HSE06 predicts that rock-salt scandium nitride (+3% biaxial strain in the (110) plane) has a calculated energy gap of 0.82 eV. When unstrained ScN (Fm-3m) is measured, the band gap is 0.9 eV.